Compound  Symmetry  System  Theory  Result
TaCoNiSi3 (11-20) surface  R3m, rhombohedral  7.7 Å slab  HSE12s  theoretical band gap 0.00 eV
orthorhombic zirconium(IV) nitride  -  -  phonons at Γ and the response to a field (r²SCAN)  static permittivity, as AMSET was given it 57.0; polar phonon's effective energy 70 meV
Ir3Zn  P-6m2  (11-20) surface, 6.8 Å film  PBEsol  density of states within about 0.2 eV of the Fermi level 1.372 states/eV per atom
molybdenum(110)–niobium pentoxide (100) interface  -  -  r²SCAN+rVV10  spacing 1.39 Å
Cu6Al (11-20) surface  R-3m, rhombohedral  3.9 Å slab  r2SCAN  surface energy 1.67 J/m2
BaMg2Ag2  I4/mmm, tetragonal  -  HSE06  lowest optical phonon at the zone centre (negative if imaginary) 76.54 cm⁻¹
GeSb3Se6  R3, rhombohedral  -  r²SCAN+rVV10  resistivity times mean free path along worst axis 94.6 ×10⁻¹⁶ Ω m²
BaCa2MgAg4  R-3m, rhombohedral  -  r2SCAN  field gradient Vzz (Ba) -4.12 ×10²¹ V/m²; field gradient's asymmetry (Ba) 0.00; quadrupole coupling size (Ba) 23.5 MHz; highest NQR line (Ba) 11.8 MHz; field gradient Vzz (Ca) 2.97 ×10²¹ V/m²; field gradient's asymmetry (Ca) 0.00